Q: What does r2SCAN give for CaMg3Zn3 (P6_3/m)?
A: The energy above hull is 65 meV/atom, the cohesive energy is 1.78 eV/atom, the states at Fermi level is 0.42 per eV per atom, the unenhanced Sommerfeld coefficient is 7.00 mJ/(mol K²) and the density is 3.58 g/cm³.

Task: estimate the r2SCAN result for RhPd2 (Immm).
Answer: energy above hull 60 meV/atom, cohesive energy 4.49 eV/atom, states at Fermi level 0.69 per eV per atom, unenhanced Sommerfeld coefficient 4.89 mJ/(mol K²) and density 11.87 g/cm³